Compound & Symmetry & Method & Result \\
\hline
CuRaP$_2$O$_7$ & #2 & r2SCAN+U & volume of the unit cell 298.1 Å³; number of formula units Z 2 \\
CdPbTe$_2$ & #166 & DFT-LDA & volume of the unit cell (hexagonal axes) 349.3 Å³; number of atoms in the cell 12; volume per atom 29.11 Å³ \\
Bi$_2$SnS$_2$Te$_2$ & #119 & PET-OMAD-S (machine-learned potential) & volume of the unit cell 400.3 Å³; number of formula units Z 2 \\
ordered Ta$_{0.5}$Nb$_{0.5}$N & #43 & MACE-MPA-0 (machine-learned potential) & volume of the unit cell (64 atoms) 692.6 Å³; volume per atom 10.82 Å³ \\
rock-salt CsF & Fm-3m & DFT (PBEsol) & volume of the unit cell (Z = 4) 211.5 Å³ \\
La2Pd3Al9 & C2/c & r2SCAN meta-GGA & volume of the unit cell (Z = 4) 1007 Å³; volume per atom 17.98 Å³ \\
BaPaMoO6 & P-31c & r2SCAN meta-GGA & volume of the unit cell (18 atoms) 304.9 Å³ \\
LiGa2BrCl6 & Cc & r2SCAN+rVV10 & volume of the unit cell (Z = 4) 1145 Å³; volume per atom 28.62 Å³ \\